crystal; symmetry; functional; remark; result
SnTeSe4; C2/m; r2SCAN + spin-orbit coupling; The undoped crystal's own electrons and holes change the coefficient by 10 μV/K or more up to 10¹⁸ per cm³ at 300 K, up to 10¹⁹ at 600 K and up to 10²⁰ at 900 K, and the second set's often at heavier doping and lower temperature too. Those values, of which some even have their sign reversed, hang on the gap, and on giving electrons and holes the same relaxation time. r2SCAN usually makes a gap too narrow. HSE06 gives these bands a gap of 0.47 eV; "intrinsic thermopower along the third most conductive direction at room temperature -63 uV/K; intrinsic thermopower along the third most conductive direction at 600 K 5 uV/K; intrinsic thermopower along the third most conductive direction at 900 K 33 uV/K"
MoNiP₂; P6₃/mmc; r2SCAN + spin-orbit coupling; The undoped crystal's own electrons and holes change the coefficient by 10 μV/K or more up to 10²¹ per cm³ at 300 K, up to 10²¹ at 600 K and up to 10²¹ at 900 K, and the second set's often at heavier doping and lower temperature too. Those values, of which some even have their sign reversed, hang on the overlap, and on giving electrons and holes the same relaxation time. r2SCAN can close a real gap. HSE06 gives these bands no gap; "thermoelectric power of the undoped crystal parallel to the a axis at 600 K -11 uV/K; thermoelectric power of the undoped crystal parallel to the a axis at 900 K -18 uV/K; S_c (undoped, 600 K) 13 uV/K; S_c (undoped, 900 K) 20 uV/K"
YbCuBi; P6₃mc; r2SCAN + spin-orbit coupling; The undoped crystal's own electrons and holes change the coefficient by 10 μV/K or more up to 10²¹ per cm³ at 300 K, up to 10²¹ at 600 K and up to 10²¹ at 900 K, and the second set's often at heavier doping and lower temperature too. Those values, of which some even have their sign reversed, hang on the overlap, and on giving electrons and holes the same relaxation time. r2SCAN can close a real gap. HSE06 gives these bands no gap; "thermoelectric power of the undoped crystal parallel to the a axis at room temperature -58 uV/K; thermoelectric power of the undoped crystal parallel to the a axis at 600 K -71 uV/K; thermoelectric power of the undoped crystal parallel to the a axis at 900 K -71 uV/K; S_c (undoped, 300 K) -38 uV/K; S_c (undoped, 600 K) -64 uV/K; S_c (undoped, 900 K) -81 uV/K"
KGaH₂; Cmcm; r2SCAN + spin-orbit coupling; -; "thermoelectric power of the undoped crystal parallel to the a axis at 900 K -888 uV/K; thermoelectric power of the undoped crystal parallel to the b axis at 900 K -860 uV/K; S_c (undoped, 900 K) -141 uV/K"
chalcopyrite zinc silicon arsenide; -; HSE06 + spin-orbit coupling; -; "thermoelectric power of the undoped crystal parallel to the a axis at 900 K -178 uV/K; S_c (undoped, 900 K) -98 uV/K"
Sr₂Zn₂Sb₂O; P6₃/mmc; r2SCAN + spin-orbit coupling; The undoped crystal's own electrons and holes change the coefficient by 10 μV/K or more up to 10¹⁸ per cm³ at 900 K, and the second set's often at heavier doping and lower temperature too. Those values hang on the gap, and on giving electrons and holes the same relaxation time. r2SCAN usually makes a gap too narrow. HSE06 gives these bands a gap of 0.94 eV; "thermoelectric power of the undoped crystal at 600 K -12 uV/K; thermoelectric power of the undoped crystal at 900 K -67 uV/K"
Sr3CrN3; P63/m; r2SCAN + spin-orbit coupling; The undoped crystal's own electrons and holes change the coefficient by 10 μV/K or more up to 10²⁰ per cm³ at 300 K, up to 10²¹ at 600 K and up to 10²¹ at 900 K, and the second set's often at heavier doping and lower temperature too. Those values, of which some even have their sign reversed, hang on the overlap, and on giving electrons and holes the same relaxation time. r2SCAN can close a real gap. HSE06 gives these bands no gap; "thermoelectric power of the undoped crystal parallel to the a axis at room temperature -14 uV/K; thermoelectric power of the undoped crystal parallel to the a axis at 600 K -25 uV/K; thermoelectric power of the undoped crystal parallel to the a axis at 900 K -33 uV/K; S_c (undoped, 300 K) -4 uV/K; S_c (undoped, 600 K) -4 uV/K; S_c (undoped, 900 K) -4 uV/K"
NaAsS₂; P2₁/c; r2SCAN + spin-orbit coupling; -; thermoelectric power of the undoped crystal at 900 K -709 uV/K
Ag₂HgSiSe₂S₂; C2; HSE06 + spin-orbit coupling; -; "Seebeck coefficient α (undoped, direction of maximum σ, T = 900 K) -444 uV/K; intrinsic thermopower along the second most conductive direction at 900 K -471 uV/K; intrinsic thermopower along the third most conductive direction at 900 K -613 uV/K"
C11b molybdenum digermanide; -; r2SCAN + spin-orbit coupling; The undoped crystal's own electrons and holes change the coefficient by 10 μV/K or more up to 10²⁰ per cm³ at 300 K, up to 10²¹ at 600 K and up to 10²¹ at 900 K, and the second set's often at heavier doping and lower temperature too. Those values, of which some even have their sign reversed, hang on the overlap, and on giving electrons and holes the same relaxation time. HSE06 gives these bands no gap; "thermoelectric power of the undoped crystal at room temperature -13 uV/K; thermoelectric power of the undoped crystal at 600 K -26 uV/K; thermoelectric power of the undoped crystal at 900 K -32 uV/K"
MgTa2S4; Imm2; HSE06 + spin-orbit coupling; -; "thermoelectric power of the undoped crystal at room temperature -121 uV/K; thermoelectric power of the undoped crystal at 600 K -82 uV/K; thermoelectric power of the undoped crystal at 900 K -56 uV/K"
Ba₅Sb₄; Cmce; r2SCAN + spin-orbit coupling; The undoped crystal's own electrons and holes change the coefficient by 10 μV/K or more up to 10¹⁹ per cm³ at 600 K and up to 10²⁰ at 900 K, and the second set's often at heavier doping and lower temperature too. Those values hang on the gap, and on giving electrons and holes the same relaxation time. r2SCAN usually makes a gap too narrow. HSE06 gives these bands a gap of 0.69 eV; "S_c (undoped, 300 K) 357 uV/K; S_c (undoped, 600 K) 185 uV/K; S_c (undoped, 900 K) 98 uV/K"
Mg2SnSiAs4; I-4; r2SCAN + spin-orbit coupling; -; thermoelectric power of the undoped crystal at 900 K -307 uV/K
Cu₂HgSiSeS₃; Cm; r2SCAN + spin-orbit coupling; The undoped crystal's own electrons and holes change the coefficient by 10 μV/K or more up to 10¹⁸ per cm³ at 600 K and up to 10¹⁹ at 900 K, and the second set's often at heavier doping and lower temperature too. Those values, of which some even have their sign reversed, hang on the gap, and on giving electrons and holes the same relaxation time. r2SCAN usually makes a gap too narrow. HSE06 gives these bands a gap of 1.39 eV; "intrinsic thermopower along the third most conductive direction at room temperature -770 uV/K; intrinsic thermopower along the third most conductive direction at 600 K -318 uV/K; intrinsic thermopower along the third most conductive direction at 900 K -189 uV/K"
InSe₂; C2/m; r2SCAN + spin-orbit coupling; The undoped crystal's own electrons and holes change the coefficient by 10 μV/K or more up to 10¹⁸ per cm³ at 600 K and up to 10¹⁹ at 900 K, and the second set's often at heavier doping and lower temperature too. Those values, of which some even have their sign reversed, hang on the gap, and on giving electrons and holes the same relaxation time. r2SCAN usually makes a gap too narrow. HSE06 gives these bands a gap of 0.87 eV; "Seebeck coefficient α (undoped, direction of maximum σ, T = 300 K) -82 uV/K; Seebeck coefficient α (undoped, direction of maximum σ, T = 600 K) 29 uV/K; Seebeck coefficient α (undoped, direction of maximum σ, T = 900 K) 72 uV/K; intrinsic thermopower along the second most conductive direction at room temperature -756 uV/K; intrinsic thermopower along the second most conductive direction at 600 K -445 uV/K; intrinsic thermopower along the second most conductive direction at 900 K -346 uV/K"
half-Heusler ScAuSn; -; r2SCAN + spin-orbit coupling; The undoped crystal's own electrons and holes change the coefficient by 10 μV/K or more up to 10¹⁹ per cm³ at 300 K, up to 10²⁰ at 600 K and up to 10²⁰ at 900 K, and the second set's often at heavier doping and lower temperature too. Those values, of which some even have their sign reversed, hang on the gap, and on giving electrons and holes the same relaxation time. r2SCAN usually makes a gap too narrow. HSE06 gives these bands a gap of 0.17 eV; "thermoelectric power of the undoped crystal at room temperature -22 uV/K; thermoelectric power of the undoped crystal at 600 K -26 uV/K; thermoelectric power of the undoped crystal at 900 K -27 uV/K"
Cs₃AuGe₄; Pmmn; r2SCAN + spin-orbit coupling; The undoped crystal's own electrons and holes change the coefficient by 10 μV/K or more up to 10¹⁸ per cm³ at 900 K, and the second set's often at heavier doping and lower temperature too. Those values hang on the gap, and on giving electrons and holes the same relaxation time. r2SCAN usually makes a gap too narrow. HSE06 gives these bands a gap of 1.24 eV; "thermoelectric power of the undoped crystal at 600 K 102 uV/K; thermoelectric power of the undoped crystal at 900 K 109 uV/K"
Hg₂GeSiP₄; I-4; HSE06 + spin-orbit coupling; -; thermoelectric power of the undoped crystal at 900 K -428 uV/K
Cd2SeS; P-4m2; r2SCAN + spin-orbit coupling; -; thermoelectric power of the undoped crystal at 900 K -480 uV/K
SrGaAsO; P6₃mc; r2SCAN + spin-orbit coupling; -; thermoelectric power of the undoped crystal at 900 K -620 uV/K
beta-Na2S2; P63/mmc; r2SCAN + spin-orbit coupling; -; thermoelectric power of the undoped crystal at 900 K -458 uV/K
ScNbNi2Sn2; R3m; r2SCAN + spin-orbit coupling; The undoped crystal's own electrons and holes change the coefficient by 10 μV/K or more up to 10¹⁹ per cm³ at 600 K and up to 10²⁰ at 900 K, and the second set's often at heavier doping and lower temperature too. Those values, of which some even have their sign reversed, hang on the gap, and on giving electrons and holes the same relaxation time. HSE06 gives these bands a gap of 0.60 eV; "thermoelectric power of the undoped crystal at room temperature -277 uV/K; thermoelectric power of the undoped crystal at 600 K -187 uV/K; thermoelectric power of the undoped crystal at 900 K -140 uV/K"
K2Hg3Ge2S8; C2; r2SCAN + spin-orbit coupling; -; thermoelectric power of the undoped crystal at 900 K -484 uV/K
Cd3ZnO4; Cmmm; r2SCAN + spin-orbit coupling; The undoped crystal's own electrons and holes change the coefficient by 10 μV/K or more up to 10¹⁹ per cm³ at 300 K, up to 10²⁰ at 600 K and up to 10²⁰ at 900 K, and the second set's often at heavier doping and lower temperature too. Those values, of which some even have their sign reversed, hang on the gap, and on giving electrons and holes the same relaxation time. r2SCAN usually makes a gap too narrow. HSE06 gives these bands a gap of 0.92 eV; "thermoelectric power of the undoped crystal parallel to the a axis at room temperature -156 uV/K; thermoelectric power of the undoped crystal parallel to the a axis at 600 K -80 uV/K; thermoelectric power of the undoped crystal parallel to the a axis at 900 K -54 uV/K; thermoelectric power of the undoped crystal parallel to the b axis at room temperature -12 uV/K; thermoelectric power of the undoped crystal parallel to the b axis at 600 K 1 uV/K; thermoelectric power of the undoped crystal parallel to the b axis at 900 K -1 uV/K"